S₂Se₂SnW (P3̄m1) / vdW-DF3-opt1 / cell volume V (Z = 1) 128.4 Å³
CrRh₃ (P6₃/mmc) / r2SCAN / cell volume V (Z = 2) 109.0 Å³ / volume per atom 13.62 Å³
Ti12Al3Sn (Pmmm) / r2SCAN / cell volume V 278.2 Å³ / number of formula units Z 1
Cl₁₂Cs₃KTa₂ (P4̄m2) / PET-OMat-S (machine-learned potential) / cell volume V (18 atoms) 581.0 Å³
Cu₂In₂SbSn (R3m) / MS-B86bl / cell volume V (hexagonal axes) 389.7 Å³ / number of formula units Z 3
LiNaSe₄Sn₂ (Fmm2) / r2SCAN+rVV10 / cell volume V (32 atoms) 784.3 Å³
Ba₄Ir₃O₁₂Ta (R3̄m) / r2SCAN / cell volume V (hexagonal axes) 829.2 Å³ / number of formula units Z 3 / volume per atom 13.82 Å³
Re₂SeSn₂Te₇ (P3m1) / r2SCAN+rVV10 / cell volume V 333.3 Å³ / number of formula units Z 1
Al₃Be₁₆Co₄ (P4̄3m) / r2SCAN / cell volume V 208.8 Å³ / number of atoms in the cell 23 / volume per atom 9.080 Å³
AlBa₄Ga₃Mg₄ (I4mm) / PET-OMat-S (machine-learned potential) / cell volume V 753.6 Å³ / number of atoms in the cell 24
NbMoCl6 (C2) / r2SCAN+U+rVV10 / cell volume V (16 atoms) 385.3 Å³
cubic antiperovskite Cu₃NPd / r2SCAN / cell volume V 56.80 Å³ / number of atoms in the cell 5 / volume per atom 11.36 Å³
BBr₂KMgO₃Zn (R3) / LDA+U / cell volume V (hexagonal axes) 569.5 Å³ / number of atoms in the cell 27
LaO₂ScSe (Cmcm) / PBEsol / cell volume V (Z = 4) 350.6 Å³
cubic Ag₂O / PET-OMAD-S (machine-learned potential) / cell volume V (6 atoms) 104.5 Å³
Fr4AlSbCl12 (P4/mmm) / r2SCAN+rVV10 / cell volume V 555.1 Å³ / number of formula units Z 1
Hf₂N₅Ti₃ (Immm) / PBEsol / cell volume V 203.9 Å³ / number of formula units Z 2 / volume per atom 10.20 Å³
NiCo2Ge2 (P4/mbm) / PET-OMat-S (machine-learned potential) / cell volume V (Z = 2) 123.6 Å³
CuLi₁₄MnO₉ (P3) / PBEsol / cell volume V (Z = 1) 226.3 Å³
L12 CuPd₃ / r2SCAN / cell volume V 56.56 Å³ / number of atoms in the cell 4 / volume per atom 14.14 Å³
O₃W (R3) / r2SCAN / cell volume V (hexagonal axes, 48 atoms) 648.0 Å³
Th2Ag2TlPb (P3m1) / r2SCAN / cell volume V 155.6 Å³ / number of atoms in the cell 6
Pb2Hg2SSe3 (R3m) / r2SCAN / cell volume V (hexagonal axes) 790.5 Å³ / number of formula units Z 3 / volume per atom 32.94 Å³
CaRu2GeP (Fmm2) / PBEsol / cell volume V 332.2 Å³ / number of atoms in the cell 20